{"formula": "Bi", "sg": "Im-3m", "xc": "PBE", "cell volume [Å³]": 63.22, "number of atoms in the cell": 2, "volume per atom [Å³]": 31.61}
{"formula": "La2FeAlO6", "sg": "P4/mmm", "xc": "LDA", "unit-cell volume [Å³]": 105.6, "number of atoms in the cell": 10}
{"formula": "NaGa2Ge2", "sg": "P-3m1", "xc": "PBE", "unit-cell volume (Z = 1) [Å³]": 115.4}
{"formula": "CuZnSe2", "sg": "P3m1", "xc": "r2SCAN", "unit cell volume [Å³]": 85.72, "number of formula units Z": 1}